[r2SCAN] Al4IrCa [Pmma, orthorhombic]: mean ε2 over 800–2500 nm (interband only, no Drude term) = 13
[r2SCAN] PbZnCa [P63/mmc, hexagonal]: mean ε2 over 800–2500 nm (interband only, no Drude term) = 25
[r2SCAN] Zn2Ag8Ca [C2/m, monoclinic]: mean ε2 over 800–2500 nm (interband only, no Drude term) = 48
[r2SCAN] Pt2ScGe [Cmcm, orthorhombic]: mean ε2 over 800–2500 nm (interband only, no Drude term) = 15